r2SCAN + SOC gives AgCl3 (space group R-3m, #166) a valence spin splitting of 0.00 meV, a valence spin splitting coefficient α of 0.00 eV Å, a conduction spin splitting of 0.00 meV and a conduction spin splitting coefficient α of 0.00 eV Å.